First-principles data

Task: estimate the DFT-HSE06 result for LaZnGaAl2 in Imm2.
Answer: theoretical bandgap energy 0.00 eV

Task: estimate the DFT-r2SCAN result for Y₃SeS₂ in Immm.
Answer: electric field gradient (EFG) Vzz at selenium nuclei -2.98 ×10²¹ V/m², η of the EFG at Se 0.60, electric field gradient (EFG) Vzz at sulfur nuclei 0.69 ×10²¹ V/m², η of the EFG at S 0.35, S quadrupolar coupling constant CQ (absolute value) 1.16 MHz and highest NQR transition frequency for S 0.592 MHz